1. MnV2ZrO6 [R3], neutral H interstitial, 40-atom cell: r2SCAN maximum displacement of a host atom from its unrelaxed position 0.175 angstrom